Ag$_5$Ir in No. 65; DFT (r2SCAN); cell volume 199.6 Å³; number of formula units Z 2
GaGeNi$_4$ in No. 26; DFT (r2SCAN); volume of the conventional unit cell (12 atoms) 137.3 Å³